First-principles data

Task: estimate the HSE06+D3 result for a 2D slab of ordered Ga0.5Al0.5Se0.5S0.5 (P-3m1) (1 layer).
Answer: cleavage energy E_cl 0.2 J m⁻²

Q: What does r2SCAN+D3(BJ) give for a 2D slab of BiSbTe3 (R3m) (2 layers)?
A: The cleavage energy E_cl is 0.3 J m⁻².

Q: What does rVV10 give for a 2D slab of SbTeBr (P3m1) (1 layer)?
A: The cleavage energy E_cl is 0.4 J m⁻².

Q: What does PET-OMat-S+D3(BJ) (machine-learned potential) give for a 2D slab of ZrSSe (Pmn2_1) (2 layers)?
A: The cleavage energy E_cl is 0.4 J m⁻².

Task: estimate the r2SCAN+D3(BJ) result for a 2D slab of AlPSiS (P3m1) (1 layer).
Answer: cleavage energy E_cl 0.3 J m⁻²

Q: What does DFT-LDA give for a sheet of Ag2RhCl6 (R-3) (1 layer)?
A: The cleavage energy E_cl is 0.3 J m⁻².

Q: What does MACE-MPA-0+D3(BJ) (machine-learned potential) give for a sheet of Li2ThBr6 (P-31m) (2 layers)?
A: The cleavage energy E_cl is 0.2 J m⁻².

Task: estimate the SevenNet-l3i5+D3(BJ) (machine-learned potential) result for a 2D slab of ZrPt4S5Se5 (Cm) (1 layer).
Answer: cleavage energy E_cl 0.5 J m⁻²

Q: What does HSE06+D3 give for a sheet of InGaTe2 (P-3m1) (2 layers)?
A: The cleavage energy E_cl is 0.2 J m⁻².